PtIn2 [Fm-3m] / GGA-PBE / unit cell volume: 269.6 Å³ / number of atoms in the cell: 12
TaW5 [Cmmm, no. 65] / EAM (force field) / unit-cell volume: 193.7 Å³ / number of atoms in the cell: 12
ordered InCl0.5Br0.5 [R-3m, no. 166] / WC / volume of the unit cell (hexagonal axes): 391.1 Å³ / number of atoms in the cell: 12 / volume per atom: 32.59 Å³
Fe2Sc3Si3 [Cmcm, no. 63] / PET-OMat-S (machine-learned potential) / unit cell volume (32 atoms): 504.2 Å³
Hf5Si [R32, no. 155] / r²SCAN+D3(BJ)-ATM / cell volume V (hexagonal axes, Z = 3): 366.3 Å³
CaMg2CdO4 [Cmmm] / MACE-MPA-0 (machine-learned potential) / conventional cell volume (16 atoms): 192.5 Å³ / volume per atom: 12.03 Å³
Ag2PtF6 [P-3m1] / PET-MAD-S 1.6+D3(BJ) (machine-learned potential) / cell volume (9 atoms): 113.6 Å³
RuRh4Al5 [P4/mmm] / r²SCAN / volume of the conventional unit cell: 132.0 Å³ / number of atoms in the cell: 10